First-principles data

[r2SCAN] CoP₂V in P3̄m1: density = 5.50 g/cm³, energy above competing phases = 58 meV/atom, cohesive energy = 4.73 eV/atom, states at Fermi level = 0.52 per eV per atom
[r2SCAN] Na2TiMn2As2O2 in I4/mmm: density = 4.76 g/cm³, cohesive energy = 4.27 eV/atom
[r²SCAN+rVV10] Hf₁₅.₇Zr₁₃.₇Al₄.₈O₆₅.₉ glass (remark: a learned potential made the glass): density = 7.244 g/cm³, Young's modulus = 152.337 GPa, mean coordination of the cations = 6.284, mean bond length = 2.085 Å, formation energy = -3.647 eV/atom
[r2SCAN] MnRuV₄ in P4/mmm: density = 7.827 g/cm³, mean distance to the nearest neighbour = 2.536 Å, lattice constant a = 2.923 Å, lattice constant c = 8.935 Å, mean distance from the Mn site to its 8 nearest neighbours = 2.502 Å
[r2SCAN] hexagonal tricobalt nitride: density = 8.19 g/cm³, energy above competing phases = 174 meV/atom, cohesive energy = 4.57 eV/atom, states at Fermi level = 0.43 per eV per atom; vs experimental value: Co3N (hexagonal close-packed): density = 7.92 g/cm³
[r2SCAN] Al₂LiNaTe₄ in I4̄: density = 3.811 g/cm³, mean distance to the nearest neighbour = 2.704 Å, lattice constant a = 6.759 Å, lattice constant c = 11.34 Å, mean distance from the Al site to its 4 nearest neighbours = 2.626 Å
[r2SCAN] Re3Pb in P4mm: density = 17.66 g/cm³, mean distance to the nearest neighbour = 2.588 Å, lattice constant a = 4.114 Å, lattice constant c = 4.256 Å, mean distance from the Re site to its 12 nearest neighbours = 2.975 Å
[r²SCAN+rVV10] Hf₁₈.₃Ti₁₅O₆₆.₇ glass (remark: a learned potential made the glass): density = 7.10 g/cm³
[r2SCAN] BaZnSnSe4 in Fdd2: density = 4.94 g/cm³; vs experimental value: BaZnSnSe4 (orthorhombic): density = 5.081 g/cm³ (calculated from X-ray cell)
[r2SCAN] CrNa₆O₈ in Pmn2₁: density = 2.76 g/cm³, energy above competing phases = 32 meV/atom, cohesive energy = 3.75 eV/atom
[r²SCAN+rVV10] amorphous Ta64Zr20Ti16 oxide (remark: a learned potential made the glass): density = 6.839 g/cm³, Young's modulus = 108.079 GPa, mean coordination of the cations = 5.886, mean bond length = 1.998 Å, formation energy = -3.181 eV/atom
[r²SCAN+U+rVV10] Mn₂O₇W in C2/c: density = 6.64 g/cm³, energy above competing phases = 67 meV/atom